Simulation summary

When C7H6O4 (P-1) is calculated with r2SCAN+rVV10 shifted to the HSE06 gap, the refractive index at long wavelengths is 1.81, the electronic permittivity is 3.26, the refractive index at 589 nm is 1.87, the birefringence at long wavelengths is 0.465, the birefringence at 589 nm is 0.534 and the Abbe number is 15.

We ran r2SCAN shifted to the HSE06 gap on HgIn2S4 thiospinel and found that its refractive index at long wavelengths is 2.67, its electronic permittivity is 7.15, its refractive index at 589 nm is 2.97, its onset of direct absorption at 1 per μm is 1.71 eV, its computed onset above band gap is 0.29 eV and its onset of direct absorption at 10 per μm is 2.67 eV.